{"compound": "Al₅ZnSc₂", "space_group": "Pbam, No. 55", "method": "r²SCAN", "Sc 3d contribution to N(E_F) in states per eV per Sc atom": 0.58, "Zn 3d contribution to N(E_F) in states per eV per Zn atom": 0.012, "Al 3p contribution to N(E_F) in states per eV per Al atom": 0.18}
{"compound": "MnBa₄P₄", "space_group": "P4₂/nmc, No. 137", "method": "r2SCAN with spin–orbit coupling", "MAE/V [MJ/m³]": 0.032, "magnetic anisotropy energy (MAE) [meV per magnetic atom]": 0.055, "spin part of the magnetisation [T]": 0.13}
{"compound": "RhFr₃F₇", "space_group": "P4/mbm, No. 127", "method": "r²SCAN", "Rh spin moment magnitude (with SOC) [μB]": 0.57, "total spin magnetic moment with spin-orbit coupling [μB per formula unit]": 0.99}
{"compound": "PdCr₃P₄", "space_group": "Pm, No. 6", "method": "r²SCAN", "saturation magnetisation μ_0M_s [T]": 0.31, "spin polarization ratio at the Fermi level [%]": 16}
{"compound": "BeAsBr", "space_group": "Cmcm, No. 63", "method": "r2SCAN+rVV10", "convex hull distance ΔE_hull [meV/atom]": 26, "atomization energy per atom [eV/atom]": 3.47, "calculated density [g cm⁻³]": 4.16}
{"compound": "SnPd₃Ca₂", "space_group": "R3̄m, No. 166", "method": "r²SCAN", "ρλ product along the least favorable axis [×10⁻¹⁶ Ω m²]": 29.5}
{"compound": "K", "space_group": "Fm3̄m, No. 225", "method": "r²SCAN", "G-modulus [GPa]": 1.2, "Young's modulus of elasticity [GPa]": 3.1, "Poisson's coefficient ν": 0.35, "calculated density [g cm⁻³]": 0.85, "modulus of hydrostatic compression [GPa]": 3.4, "universal anisotropy index (5G_V/G_R + K_V/K_R − 6)": 9.4, "measured": "K (Im-3m): bulk modulus 3.2 GPa (isothermal); K (bcc, Im-3m): shear modulus 1.27 GPa (90 K), Young's modulus 3.5 GPa (83 K); K (cubic, Im-3m): density 862 kg/m³, or 0.862 g/cm³ (298 K); K (phase not stated): Poisson's ratio 0.35 (83 K)"}
{"compound": "Ag₂Mg₄La", "space_group": "Cmmm, No. 65", "method": "r²SCAN", "mean atomic volume [Å³ per atom]": 23.6}